Calculated properties

## amorphous Zn55In37Sn8 oxide
r2SCAN+rVV10 results
remark: a learned potential made the glass
vibrational entropy at 300 K: 2.77 k_B per atom
zero-point energy: 59.0 meV/atom

## amorphous Fe₆₈Si₂₀B₁₂
r2SCAN meta-GGA results
remark: a learned potential made the glass; some cells are partly ordered
vibrational entropy at 300 K: 2.93 k_B per atom
zero-point energy: 49.2 meV/atom